Calculated properties

CuCo2AuO4 in P-6m2 (temperature: 300) was studied in Boltzmann equation in r²SCAN+U, where its mean lattice thermal conductivity in r2SCAN+U at 300 K equals 65.7 W/(m K), its lattice thermal conductivity in its worst direction at 300 K by the Boltzmann equation in r2SCAN+U equals 35.20 W/(m K), its ratio of the best direction's lattice thermal conductivity to the worst's at 300 K by the Boltzmann equation in r2SCAN+U equals 2.30, its mean width of the phonons, as a share of their frequency, at 300 K by the Boltzmann equation in r2SCAN+U equals 1.15 % and its share of the lattice thermal conductivity that is tunnelling between modes at 300 K by the Boltzmann equation in r2SCAN+U equals 0.12 %.
Within r²SCAN+rVV10, BiNdI₆ in C2, #5 is found to have an electron mass within layers of 1.5 m_e, an electron density of states mass of 2.0 m_e, an effective density of conduction states at 300 K of 7.2e+19 per cm³, a distance to the next conduction band of 0.15 eV, a hole mass of 1.8 m_e and a hole mass within layers of 2.0 m_e.
ikunolite (Bi4S3) in R-3m was studied in r²SCAN+rVV10, where its absorption of a small sphere in water (400 to 700 nm) equals 7.1 μm²/μm³ and its absorption of a small sphere in water (700 to 1350 nm) equals 4.6 μm²/μm³.
The (111) surface of Ni2ZnP in Pnma (no spin) was studied in r2SCAN, where its work function equals 4.75 eV.
The (0 0 1) surface of PtMg₂Sr in Cmcm, #63 (4.1 Å thin film) was studied in HSE06, where its work function equals 3.13 eV.
Nb₄SrO₁₁ in P6₃22, #182 was studied in r2SCAN, where its mean Bader basin volume (Sr) equals 16.6 Å³, its mean Bader basin volume (Nb) equals 8.9 Å³ and its mean Bader basin volume (O) equals 13.7 Å³.
Within r2SCAN, RbH₃P₂O₆ in P1̄, #2 is found to have an elastic constant (C44) of 6.3 GPa, an elastic constant (C55) of 12.1 GPa, an elastic constant (C66) of 13.5 GPa, an elastic constant (C14) of 1.2 GPa, an elastic constant (C15) of -5.6 GPa and an elastic constant (C16) of -3.0 GPa.
Al₂Ti₅C₃ MAX phase was studied in r2SCAN, where its formation energy equals -0.85 eV per atom.